First-principles data

SiO2 [I-42d], pressure: 6 GPa / DFT-PBEsol (remark: doubtful) / harmonic mean of the directional hole effective masses 4.881 m_e
SrNi4Ga2 [I4/mcm] / DFT-r2SCAN / average volume of strontium atoms by Bader partitioning 17.4 Å³ / average volume of nickel atoms by Bader partitioning 13.9 Å³ / average volume of gallium atoms by Bader partitioning 15.7 Å³
Zr2TiO6 [P4_2/mnm], at a temperature of 300 K / DFT-r2SCAN / phonon thermal conductivity in the a direction inside one 100 nm grain 3.8 W m⁻¹ K⁻¹ / grain-interior phonon thermal conductivity parallel to b at 100 nm grain size 3.8 W m⁻¹ K⁻¹ / κL along c in a single 100 nm grain 4.2 W m⁻¹ K⁻¹
ZrMn4As2 [P4_2/mnm] / DFT-r2SCAN / net spin moment 0.00 μB per atom
Ca2TaIr4Ge3 [P-4m2] / DFT-r2SCAN / reflectance (λ = 450 nm) 45 % / reflectance (λ = 550 nm) 45 % / reflectance (λ = 633 nm) 54 % / reflectance (λ = 650 nm) 55 %
tetragonal SrCuO2, +1.5% uniaxial strain parallel to [100] / HSEsol / lowest Γ-point phonon frequency excluding acoustic modes (imaginary reported as negative) 156.2 cm-1
Ru3Al2Sn [P-3m1], with the lattice vectors of Fe3Al2Sn / DFT-r2SCAN / lowest Γ-point phonon frequency excluding acoustic modes (imaginary reported as negative) 151.7 cm-1
Ti3RhC [Imma] / DFT-r2SCAN / shortest Ti–C distance 2.11 angstrom / shortest Ti–Rh distance 2.44 angstrom
SrBi2As2 [R-3m] / r2SCAN+rVV10 / occupation n_6s per Bi atom 1.9 / centre of gravity of the occupied Bi 6s states with respect to the Fermi energy -11.34 eV / occupation n_6p per Bi atom 2.9 / centre of gravity of the occupied Bi 6p states with respect to the Fermi energy -3.58 eV / occupation n_4s per As atom 1.8 / centre of gravity of the occupied As 4s states with respect to the Fermi energy -10.97 eV
Ag2In [Cmcm], biaxial ε∥ = +0.75%, (001) plane / DFT-r2SCAN / longest In–neighbour distance in the first coordination sphere 3.139 angstrom
KCePdSe3 [P21/m] / r2SCAN+rVV10 / formation enthalpy -1.38 eV atom⁻¹
Ca2Cu5N3 [Cmmm] / DFT-r2SCAN / ρ_calc 4.35 g/cm^3 / energy relative to competing phases 224 meV per atom / cohesion energy 3.97 eV atom⁻¹ / D(EF) 0.19 per eV per atom
VTiSiC3 [P3m1], at 1.5 GPa / DFT-PBEsol / volume 11.3 Å3/atom
Na3Cd2AsO6 [C2/m], Mg-for-Na substitution (Mg_Na), 4g position, fractional coordinates 0, 0.34, 0, growth environment where the defect forms most readily / r2SCAN with HSE06 band edges / E_f(q = +1, EF = E_VBM) -1.59 eV / E_f(q = -1, EF = E_VBM) 3.97 eV
weberite-type Na2Te2O7 / r2SCAN + SOC (remark: The holes are so heavy that they may hop rather than move in bands, which the calculation assumes) / equilibrium electron-hole pair density of the undoped crystal at 900 K 1.1e+16 per cm³
CaCuSb [P63/mmc], V on Cu's site / r2SCAN with HSE06 band edges / (0/-) defect level above the top of the valence band 0.03 eV / (0/-) defect level below the bottom of the conduction band 0.26 eV